First-principles data

## NaSnP (11-20) surface (space group R3m, no. 160)
r2SCAN+rVV10 results
surface IP: 3.73 eV

## Bi2SiO5 (space group Cmc21), (310) surface
DFT (r2SCAN) results
surface IP: 6.10 eV

## BaLaCuS3 (100) surface (space group Pnma, no. 62), Ba-terminated, with S, LaS, Cu and S beneath, from the bulk band edges
DFT (r2SCAN) results
surface IP: 2.44 eV

## CdZnO2 (010) surface (space group Pna21, no. 33), thickness t = 13.7 Å
DFT (PBEsol) results
surface IP: 5.92 eV

## Cu10Hg3Zn2Sn5S20 (001) surface (space group C2, no. 5), Hg-terminated, with S, Cu, S, Sn and S beneath, from the bulk band edges
hybrid DFT (HSE06) results
surface IP: 5.85 eV

## yttrium oxysulfate (Y2O2(SO4)) (space group C2/c, no. 15), (20-1)-oriented surface, terminated by 2 O, with O beneath, from the bulk band edges
hybrid DFT (HSE06) results
surface IP: 7.83 eV

## CaCo2F6 (10-10) surface (space group P-31m, no. 162), CoF2-terminated, with CaF2 beneath, from the bulk band edges
hybrid DFT (HSE06) results
surface IP: 6.64 eV

## CaNiH3BP2O10 (11-1) surface (space group C2/c, no. 15), terminated by O (out of HO), with O beneath, from the bulk band edges
r2SCAN+U results
surface IP: 7.33 eV

## C4H6ClCuN10 (space group P2/c), (100) surface, ending in H over N, from the bulk band edges
hybrid DFT (HSE06) results
surface IP: 5.90 eV

## Sb2TeSe2 (01-15) surface (space group R-3m, no. 166), Se-terminated, with Sb2Te beneath, from the bulk band edges
hybrid DFT (HSE06) results
surface IP: 4.78 eV

## InClBr2 (space group C2, no. 5), ultrathin sheet, 2 monolayers
HSEsol results
surface IP: 8.31 eV

## wurtz-stannite Cu2MnSiS4 (010) surface, terminated by 2 S, with 2 Cu beneath, from the bulk band edges
DFT (r2SCAN) results
surface IP: 5.29 eV

## YAl3C3 (10-10) surface (space group P63/mmc, no. 194), terminated by Al2C (out of Al3C3), with AlC2 (out of Al3C3) and 2 Y beneath, from the bulk band edges
DFT (r2SCAN) results
surface IP: 3.73 eV

## cesium tetrabromoaluminate (CsAlBr4) (space group Pnma, no. 62), (100)-oriented surface, Br-terminated, with Cs beneath, from the bulk band edges
r2SCAN+rVV10 results
surface IP: 6.71 eV

## Mg5STe4 (100) surface (space group I-4m2, no. 119), thickness t = 4.5 Å
HSEsol results
remark: doubtful: the cells may differ in a second way, such as a distortion that only some of them made, so their differences needn't come from the stated change
surface IP: 6.11 eV

## nickel hydrazinium sulfate (Ni(N2H5)2(SO4)2) (space group P-1, no. 2), (001)-oriented surface
r2SCAN+rVV10 results
surface IP: 5.79 eV

## Ruddlesden-Popper SrLa2Al2O7 (101) surface, AlO-terminated, with O beneath, from the bulk band edges
DFT (r2SCAN) results
surface IP: 6.00 eV

## ZnPS3 (space group P-1), sheet, 2 layers
HISS results
surface IP: 7.45 eV

## Mg2FeTeO6 (001) surface (space group P1, no. 1), Mg-terminated, with 3 O and Te beneath, from the bulk band edges
hybrid DFT (HSE06) results
surface IP: 4.56 eV

## C12H12CdI2N6 (space group P-1), (001) surface, ending in I over Cd, from the bulk band edges
hybrid DFT (HSE06) results
surface IP: 7.04 eV

## SrMg2Bi2 (space group C2/m), (110) surface, 9.0 Å film
WC results
surface IP: 4.39 eV

## Al2SbBi (110) surface (space group I-42d, no. 122), thickness t = 4.4 Å
sX-LDA results
surface IP: 5.26 eV

## HgGaAsPo (11-20) surface (space group P3m1, no. 156)
DFT (r2SCAN) results
surface IP: 4.53 eV

## InPS2Se2 (space group C2), (100) surface, 8.8 Å film
DFT (LDA) results
surface IP: 5.91 eV